Th7Rh3 in P6_3mc | revTPSS | cell volume V (Z = 2): 531.4 Å³ | volume per atom: 26.57 Å³
Zr2W3N5 in P-6m2 | SCAN | cell volume V (Z = 1): 109.2 Å³